Within HSE06 hybrid DFT, orthorhombic SnZn₂AgSr (space group Imm2) is found to have a cell volume of 232.2 Å³ and a number of formula units Z of 2.
rhombohedral Zn₁₆Sc₂Ge (space group R3m) was studied in r2SCAN meta-GGA, where its cell volume (hexagonal axes, 57 atoms) equals 863.6 Å³.
Within DFT-LDA, trigonal MoVSi₂C₄ (space group P3m1) is found to have a unit cell volume (Z = 1) of 86.48 Å³.
Within MACE-MPA-0 (machine-learned potential), SrCaCdAsSb (space group Cmc21) is found to have a volume of the unit cell (Z = 4) of 589.8 Å³ and a volume per atom of 29.49 Å³.
GaInO3 (space group R-3) was studied in SevenNet-l3i5 (machine-learned potential), where its cell volume (hexagonal axes, Z = 6) equals 348.2 Å³.
CuIrIn4 (space group P4/mmm) was studied in PET-MAD-S 1.6 (machine-learned potential), where its volume of the unit cell equals 127.0 Å³ and its number of atoms in the cell equals 6.
tetragonal CdZn₅Ni₄Pd₂ (space group I4/mmm) was studied in r²SCAN+rVV10, where its unit cell volume equals 305.6 Å³ and its number of formula units Z equals 2.
triclinic magnesium metasilicate (MgSiO₃) (space group P1̄) was studied in r2SCAN meta-GGA, where its volume of the unit cell (20 atoms) equals 188.8 Å³.
Within r²SCAN+rVV10, rhombohedral Ni₂Se₃ (space group R3̄m) is found to have a conventional cell volume (hexagonal axes, Z = 6) of 522.5 Å³.
Within DFT (PBEsol), monoclinic SbAlPAs (space group Cc) is found to have a volume of the unit cell of 349.8 Å³ and a number of atoms in the cell of 16.
monoclinic MoNbAlO₇ (space group C2/m) was studied in r²SCAN+rVV10, where its cell volume V (Z = 4) equals 516.0 Å³.
Within r²SCANh, BiInO4 (space group Cmmm) is found to have a conventional cell volume (Z = 2) of 157.9 Å³.
tetragonal Nb₃Si (space group I4̄) was studied in r2SCAN meta-GGA, where its volume of the conventional unit cell equals 545.3 Å³ and its number of atoms in the cell equals 32.
Within r2SCAN meta-GGA, Cs2As3 (space group Fmmm) is found to have a volume of the conventional unit cell (Z = 8) of 1621 Å³ and a volume per atom of 40.53 Å³.
Within MACE-MPA-0 (machine-learned potential), monoclinic Sn₄IrRuCa₂ (space group Pm) is found to have a cell volume (8 atoms) of 181.9 Å³.
Within PET-OMat-S (machine-learned potential), MnFe6Co (space group P4/mmm) is found to have a volume of the conventional unit cell of 90.58 Å³ and a number of atoms in the cell of 8.
kesterite copper zinc silicon sulfide (space group I4̄) was studied in r2SCAN meta-GGA, where its unit-cell volume equals 286.7 Å³ and its number of atoms in the cell equals 16.
Within PET-MAD-S 1.6 (machine-learned potential), NiAs-type PbPt is found to have a unit cell volume of 89.98 Å³ and a number of formula units Z of 2.
tetragonal MnNiTl₂Cl₆ (space group P4/mmm) was studied in PBE+U, where its volume of the conventional unit cell equals 251.3 Å³ and its number of atoms in the cell equals 10.
orthorhombic Lu₂CaO₄ (space group Cmcm) was studied in DFT (PBEsol), where its volume of the unit cell equals 369.8 Å³ and its number of atoms in the cell equals 28.
orthorhombic dihafnium nitride (Hf₂N) (space group Pnnm) was studied in MS0, where its volume of the unit cell equals 90.25 Å³ and its number of formula units Z equals 2.
Within r²SCAN+rVV10, orthorhombic Cs₂P₂S₆ (space group Immm) is found to have a unit cell volume of 588.0 Å³, a number of atoms in the cell of 20 and a volume per atom of 29.40 Å³.
trirutile zinc tantalate was studied in PET-OMat-S (machine-learned potential), where its unit cell volume equals 213.6 Å³ and its number of formula units Z equals 2.
Within r2SCAN meta-GGA, tetragonal Pt₄Ru (space group I4/m) is found to have a cell volume of 149.0 Å³, a number of formula units Z of 2 and a volume per atom of 14.90 Å³.